First-principles data

CuPd(110)/β-gallia-type gallium oxide (010) interface by r2SCAN+rVV10 with HSE06 band edges -> Schottky barrier to the conduction band 1.49 eV
IrOCl$_3$ (P4$_2$/mnm), 193Ir Mössbauer spectrum by r2SCAN+rVV10 -> chemical isomer shift of Ir relative to iridium metal -0.06 mm/s